formula & symmetry & method & result \\
\hline
IrNiSi2Ti2 & P21/m & r2SCAN & cell volume (Z = 2) 164.7 Å³; volume per atom 13.73 Å³ \\
Pb3TiZr2O9 & Cmmm & LDA & cell volume V 396.2 Å³; number of atoms in the cell 30; volume per atom 13.21 Å³ \\
cubic perovskite BaMoO3 & - & PBEsol+U & unit cell volume (5 atoms) 64.46 Å³ \\
fcc Pt & - & r2SCAN & cell volume V 61.32 Å³; number of atoms in the cell 4; volume per atom 15.33 Å³ \\
MgRu & C2 & r2SCAN & cell volume V 635.2 Å³; number of atoms in the cell 40 \\
MgBe2H6 & C2/c & r²SCANh & unit cell volume 311.4 Å³; number of formula units Z 4 \\
Mo2RuSi6 & P-3m1 & PBEsol & unit cell volume 136.4 Å³; number of formula units Z 1; volume per atom 15.15 Å³ \\
Nb2SnTi & P42/mmc & MACE-MPA-0 (machine-learned potential) & unit cell volume 149.6 Å³; number of atoms in the cell 8 \\
ClCo2N & P-4m2 & PBE & conventional cell volume 51.67 Å³; number of formula units Z 1 \\
In2La5N2Sc & I4/mmm & PBEsol & unit cell volume 490.0 Å³; number of atoms in the cell 20; volume per atom 24.50 Å³ \\
Cu6GaPb & Pmm2 & PBEsol & volume of the conventional unit cell (Z = 1) 108.2 Å³ \\
Mg2O3Zn & C2/m & PBEsol & volume of the conventional unit cell 113.7 Å³; number of formula units Z 2; volume per atom 9.473 Å³ \\
BGdGeRu2 & Cmcm & PBE+U & unit cell volume (20 atoms) 328.4 Å³ \\
ZrPtSi & Pnma & PET-OMat-S (machine-learned potential) & cell volume (Z = 4) 198.4 Å³; volume per atom 16.53 Å³ \\
Al3Rh2Y & P6/mmm & r2SCAN & volume of the unit cell (Z = 1) 101.8 Å³ \\
ZnN6 & C2 & HSE06 & cell volume V (Z = 4) 417.3 Å³ \\
Ca4Zn & I4/mmm & r2SCAN & unit cell volume 352.5 Å³; number of formula units Z 2; volume per atom 35.25 Å³ \\
Rb & P63/mmc & r2SCAN & unit cell volume (6 atoms) 572.2 Å³ \\
Sb2S3 & R-3m & rev-vdW-DF2 & unit cell volume (hexagonal axes, Z = 3) 364.2 Å³ \\
CuNi2Pb & Fm-3m & PET-OMat-S (machine-learned potential) & unit cell volume (16 atoms) 226.4 Å³ \\
Co4La3Ni2 & C2/m & r2SCAN & unit cell volume (18 atoms) 353.5 Å³ \\
PdRuSi2 & P4mm & LDA & unit cell volume 52.78 Å³; number of formula units Z 1; volume per atom 13.20 Å³ \\
Pb2SSe & P4/nmm & LDA & unit cell volume (8 atoms) 206.4 Å³; volume per atom 25.80 Å³ \\
Fr2O & R-3m & r²SCAN+rVV10 & volume of the unit cell (hexagonal axes, Z = 3) 311.1 Å³ \\
AgAsMn3 & P-4m2 & LDA & unit cell volume 85.56 Å³; number of atoms in the cell 5; volume per atom 17.11 Å³ \\
K2Se4TaTl & I-42m & rev-vdW-DF2 & cell volume V 506.4 Å³; number of formula units Z 2 \\
Al2C3Cr2V3 & R-3m & r2SCAN & unit cell volume (hexagonal axes) 338.1 Å³; number of atoms in the cell 30 \\
ZnGaNS & Pmc21 & PBEsol & unit cell volume 119.4 Å³; number of formula units Z 2; volume per atom 14.92 Å³ \\
K3MoO3 & R-3 & r2SCAN & conventional cell volume (hexagonal axes) 843.4 Å³; number of atoms in the cell 42 \\
CoF4KNa & Fmm2 & PBE & unit cell volume 417.9 Å³; number of atoms in the cell 28; volume per atom 14.93 Å³ \\
Ga3LuO6 & Pna21 & r²SCAN+rVV10 & unit cell volume 436.8 Å³; number of atoms in the cell 40 \\
Ga2S7Si2 & C2/m & SCAN & unit cell volume (Z = 2) 475.2 Å³; volume per atom 21.60 Å³ \\